According to r2SCAN+rVV10, Si<sub>2</sub>NCl<sub>5</sub> (P2<sub>1</sub>/c) has a mean atoms-in-molecules (AIM) basin volume for Si of 3.9 Å³, a mean atoms-in-molecules (AIM) basin volume for N of 18.2 Å³ and a mean atoms-in-molecules (AIM) basin volume for Cl of 34.6 Å³.
At the r2SCAN level, Nb6Mo5Ga (Immm) shows a mean atoms-in-molecules (AIM) basin volume for Nb of 15.2 Å³, a mean atoms-in-molecules (AIM) basin volume for Mo of 18.4 Å³ and a mean atoms-in-molecules (AIM) basin volume for Ga of 16.9 Å³.
According to r2SCAN, Ta<sub>2</sub>CrSi<sub>6</sub> (C222) has a mean atoms-in-molecules (AIM) basin volume for Ta of 13.6 Å³, a mean atoms-in-molecules (AIM) basin volume for Cr of 10.7 Å³ and a mean atoms-in-molecules (AIM) basin volume for Si of 14.2 Å³.
According to r2SCAN, Dy<sub>3</sub>Si<sub>2</sub>O<sub>6</sub>Cl<sub>5</sub> (C2/m) has a mean atoms-in-molecules (AIM) basin volume for Dy of 14.5 Å³, a mean atoms-in-molecules (AIM) basin volume for Si of 2.7 Å³, a mean atoms-in-molecules (AIM) basin volume for O of 15.9 Å³ and a mean atoms-in-molecules (AIM) basin volume for Cl of 31.8 Å³.